Calculated properties

- Mg₂NiCr₃S₈ [R3̄m]: DFT (r2SCAN) (ρλ)_max (worst transport axis) 158 ×10⁻¹⁶ Ω m², spin polarisation of the current -100 %
- Nb2MnNi9 [P4/mmm]: DFT (r2SCAN) (ρλ)_max (worst transport axis) 98.1 ×10⁻¹⁶ Ω m²
- MgAg₅Al₂ [I4/mmm]: DFT (r2SCAN) (ρλ)_max (worst transport axis) 11.7 ×10⁻¹⁶ Ω m²
- TbRu₂P₂ [I4/mmm]: DFT (r2SCAN) (ρλ)_max (worst transport axis) 19.8 ×10⁻¹⁶ Ω m²
- Ca₄PdAg₂ [R3̄m]: DFT (r2SCAN) (ρλ)_max (worst transport axis) 23.5 ×10⁻¹⁶ Ω m²
- RhPdAl2 [P4/mmm]: DFT (r2SCAN) (ρλ)_max (worst transport axis) 17.8 ×10⁻¹⁶ Ω m²
- Mg₃Al₁₁ [Immm]: DFT (r2SCAN) (ρλ)_max (worst transport axis) 12.1 ×10⁻¹⁶ Ω m²
- La₂ZnAl₇ [P4̄m2]: DFT (r2SCAN) (ρλ)_max (worst transport axis) 17.2 ×10⁻¹⁶ Ω m²
- Sc₈Ge₃BiTe₄ [R3̄m]: DFT (r2SCAN) (ρλ)_max (worst transport axis) 42.5 ×10⁻¹⁶ Ω m²
- YPd₆Zn₆ [Immm]: DFT (r2SCAN) (ρλ)_max (worst transport axis) 15.2 ×10⁻¹⁶ Ω m²
- Ca₂Rh₃CuSb₄ [P4̄m2]: DFT (r2SCAN) (ρλ)_max (worst transport axis) 27.5 ×10⁻¹⁶ Ω m²
- La₄Co₃Ni [Pmm2]: DFT (r2SCAN) (ρλ)_max (worst transport axis) 72.0 ×10⁻¹⁶ Ω m²
- Sr₂NiGa₂ [C2/m]: DFT (r2SCAN) (ρλ)_max (worst transport axis) 46.6 ×10⁻¹⁶ Ω m²
- Zr₂Se₃ [C2/c]: DFT (r2SCAN) (ρλ)_max (worst transport axis) 47.3 ×10⁻¹⁶ Ω m²
- TiPdZn [P4/nmm]: DFT (r2SCAN) (ρλ)_max (worst transport axis) 19.7 ×10⁻¹⁶ Ω m²
- Hf₂Se₃ [Cc]: DFT (r2SCAN) (ρλ)_max (worst transport axis) 131 ×10⁻¹⁶ Ω m²
- Ti₂Pt₃Zn₂ [R3̄m]: DFT (r2SCAN) (ρλ)_max (worst transport axis) 28.7 ×10⁻¹⁶ Ω m²
- Ta₂NbRh [P4₂/mmc]: DFT (r2SCAN) (ρλ)_max (worst transport axis) 18.5 ×10⁻¹⁶ Ω m²
- NbNi₂TeSe₂ [P2₁/m]: r2SCAN+rVV10 (ρλ)_max (worst transport axis) 88.1 ×10⁻¹⁶ Ω m²
- La₂RhIrAl₄ [Amm2]: DFT (r2SCAN) (ρλ)_max (worst transport axis) 18.2 ×10⁻¹⁶ Ω m²
- Ni₅GeTe₂ [I4/mmm]: r2SCAN+rVV10 (ρλ)_max (worst transport axis) 146 ×10⁻¹⁶ Ω m²
- Ba₁₂IrAg₆ [R3̄]: DFT (r2SCAN) (ρλ)_max (worst transport axis) 68.9 ×10⁻¹⁶ Ω m²
- BaCu6Sn2 [P4/mmm]: DFT (r2SCAN) (ρλ)_max (worst transport axis) 18.1 ×10⁻¹⁶ Ω m²
- MgIrB [P6₂22]: DFT (r2SCAN) (ρλ)_max (worst transport axis) 40.2 ×10⁻¹⁶ Ω m²
- LaY₂MgAu₄ [R3̄m]: DFT (r2SCAN) (ρλ)_max (worst transport axis) 19.3 ×10⁻¹⁶ Ω m²
- Zr₅SiSb₃ [P6₃/mcm]: DFT (r2SCAN) (ρλ)_max (worst transport axis) 36.4 ×10⁻¹⁶ Ω m²
- LaYAl [P6̄m2]: DFT (r2SCAN) (ρλ)_max (worst transport axis) 38.9 ×10⁻¹⁶ Ω m²
- Ca₃Cu₉Ga₂ [Immm]: DFT (r2SCAN) (ρλ)_max (worst transport axis) 34.4 ×10⁻¹⁶ Ω m²
- Ti₈CrGe₂ [Immm]: DFT (r2SCAN) (ρλ)_max (worst transport axis) 45.5 ×10⁻¹⁶ Ω m²
- Sc₇Pt₂S₂ [Imm2]: DFT (r2SCAN) (ρλ)_max (worst transport axis) 125 ×10⁻¹⁶ Ω m², spin polarisation of the current 14 %
- La2Pd4GeAs3 [P-4m2]: DFT (r2SCAN) (ρλ)_max (worst transport axis) 43.2 ×10⁻¹⁶ Ω m²
- Ti₂Pt₉Au [P4/mmm]: DFT (r2SCAN) (ρλ)_max (worst transport axis) 19.7 ×10⁻¹⁶ Ω m²